DFT results

formula, symmetry, method, unit cell volume [Å³], number of atoms in the cell, volume per atom [Å³]
Nb2Co, I4/mcm, PET-OMat-S (machine-learned potential), 188.3, 12, 15.69